Calculated properties

With DFT (PBE), we obtain for Pt3NiS4 (platinum nickel sulfide) (space group Pmmm) a unit-cell volume (8 atoms) of 146.6 Å³.

Calculations on KPt2P2 (potassium platinum phosphide) (space group C2/m) with DFT (r2SCAN) yield a unit-cell volume (Z = 2) of 220.1 Å³.

With SevenNet-l3i5 (machine-learned potential), we obtain for F2 Hf1 N2 Ti1 (space group P-4m2) a unit-cell volume of 66.10 Å³ and a number of formula units Z of 1.

With r²SCAN+rVV10, we obtain for Al1 As1 Ge1 O6 (space group P1) a unit-cell volume (9 atoms) of 119.6 Å³.

With SevenNet-l3i5 (machine-learned potential), we obtain for Cd2 Hg1 S2 Te1 (space group I-4m2) a unit-cell volume (Z = 2) of 355.2 Å³.

With r²SCAN+rVV10, we obtain for CaY2BiTe2 (calcium yttrium bismuth telluride) (space group Immm) a unit-cell volume (Z = 2) of 366.8 Å³.

Calculations on KNbO3 (space group Amm2) with WC yield a unit-cell volume of 128.2 Å³ and a number of formula units Z of 2.

With DFT (PBE), we obtain for Sc3GaO6 (scandium gallium oxide) (space group R3) a unit-cell volume (hexagonal axes) of 342.9 Å³, a number of formula units Z of 3 and a volume per atom of 11.43 Å³.

With PET-MAD-S 1.6 (machine-learned potential), we obtain for AgCd2InSe4 (silver cadmium indium selenide) (space group Cm) a unit-cell volume (16 atoms) of 454.8 Å³.

Calculations on Cu2Zn (space group C2/m) with PET-MAD-S 1.6 (machine-learned potential) yield a unit-cell volume (Z = 4) of 145.9 Å³.

Calculations on Hf2NbN2 (hafnium niobium nitride) (space group R-3m) with DFT (r2SCAN) yield a unit-cell volume (hexagonal axes, 15 atoms) of 202.2 Å³.

With hybrid DFT (HSE06), we obtain for CaLa2TiO6 (calcium lanthanum titanium oxide) (space group C2/m) a unit-cell volume of 270.8 Å³ and a number of atoms in the cell of 20.

Calculations on NbWMn4 (space group P-3m1) with DFT (r2SCAN) yield a unit-cell volume (12 atoms) of 168.0 Å³.

With DFT (r2SCAN), we obtain for TiVWCo intermetallic (space group Imm2) a unit-cell volume of 109.0 Å³ and a number of formula units Z of 2.

With r²SCAN+D3(BJ)-ATM, we obtain for HfTiO4 (hafnium titanium oxide) (space group I-4m2) a unit-cell volume (12 atoms) of 151.7 Å³.

Calculations on Sr2CaSnTeSe3 (space group Pm) with DFT (PBEsol) yield a unit-cell volume of 235.6 Å³ and a number of formula units Z of 1.